DFT results

L21 InPd2Y by r2SCAN meta-GGA → magnetic moment per formula unit 0.00 μB
WTlNaCl6 [P-31c, no. 163] by r2SCAN+U+rVV10 → net moment 0.00 μB/formula unit
Be2MnSb [P21, no. 4] by r2SCAN+rVV10 → magnetic moment 0.00 μB per formula unit
GaRh3Sc2 [R-3m, no. 166] by r2SCAN meta-GGA → total spin moment per formula unit 0.00 μB
AgCeSi2 [Cmcm, no. 63] by vdW-DF2 (remark: other calculations of this phase find no net moment) → magnetic moment 0.50 μB per formula unit
Cr3Hf4 [I4/mmm] by r2SCAN meta-GGA (remark: another spin order may be lower) → magnetic moment 3.40 μB/formula unit
Mg4Te3Se [P-4m2, no. 115] by r2SCAN+rVV10 → total spin moment 0.00 μB per formula unit
NaCuS [Pnma] by HSEsol → net magnetic moment 0.00 μB per formula unit